Calculated properties

Task: estimate the DFT-r2SCAN result for In3SbSe2 (I4/mmm).
Answer: unit cell volume 314.0 Å³ and number of formula units Z 2

Task: estimate the r2SCAN+rVV10 result for Mg3HgTe4 (P-43m).
Answer: cell volume V 269.4 Å³, number of formula units Z 1 and volume per atom 33.68 Å³

Task: estimate the r2SCAN+rVV10 result for Rb2ZnCrS4 (Fddd).
Answer: volume of the conventional unit cell 1722 Å³, number of formula units Z 8 and volume per atom 26.91 Å³

Q: What does SevenNet-l3i5 (machine-learned potential) give for InBi3Te4 (I4/mmm)?
A: The unit cell volume is 546.9 Å³ and the number of atoms in the cell is 16.

Task: estimate the r2SCAN+rVV10 result for Pr9In2As8 (R-3m).
Answer: volume of the unit cell (hexagonal axes) 1603 Å³ and number of atoms in the cell 57

Q: What does DFT-r2SCAN give for Sc5NbN6 (C2/m)?
A: The cell volume V is 267.1 Å³ and the number of atoms in the cell is 24.

Q: What does PET-OMat-S (machine-learned potential) give for cadmium gallium selenide (P1)?
A: The unit cell volume (Z = 2) is 375.7 Å³.

Q: What does r2SCAN+rVV10 give for AgTaSb2Te6 (P-3)?
A: The conventional cell volume is 2382 Å³ and the number of atoms in the cell is 80.